First-principles data

CuYGe [P6₃mc] by hybrid DFT (HSE06) -> cell volume 114.4 Å³, number of atoms in the cell 6, volume per atom 19.06 Å³
Ti₃Rh [Pm3̄n] by DFT (r2SCAN) -> cell volume 125.4 Å³, number of atoms in the cell 8
Y3CuAl3Sn2 [P-62m] by hybrid DFT (HSE06) -> cell volume 196.7 Å³, number of atoms in the cell 9, volume per atom 21.86 Å³
MnTiI₅ [Ama2] by r²SCAN+U -> cell volume 1291 Å³, number of atoms in the cell 28
CuGa(SO4)2 [C2/m] by DFT (r2SCAN) -> cell volume 302.9 Å³, number of atoms in the cell 24
W₂SSe₃ [P3m1] by rev-vdW-DF2 -> cell volume 238.9 Å³, number of formula units Z 2, volume per atom 19.91 Å³
rock-salt ZrN [Fm-3m] by optB88-vdW -> cell volume (Z = 4) 97.07 Å³
Au [Fm-3m] by SCAN -> cell volume 69.69 Å³, number of atoms in the cell 4
Ga₃O₃(PO₄) [R3m] by r²SCAN+rVV10 -> cell volume (hexagonal axes, 33 atoms) 361.7 Å³
TiCoSn [F4̄3m] by revPBE -> cell volume (12 atoms) 214.8 Å³
Ta₂PtSe₂ [I4/mmm] by r²SCAN+rVV10 -> cell volume 187.9 Å³, number of atoms in the cell 10
Mg₂₆MnO₂₇ [Fm3̄m] by DFT (r2SCAN) -> cell volume (216 atoms) 2009 Å³